BaSr2SbN (P63/mmc), gap: HSE06; Meep, on r2SCAN with the gap of HSE06; mask-induced best-focus difference between two pitches 11.1 nm; image contrast of the mask's dense lines 94.7 %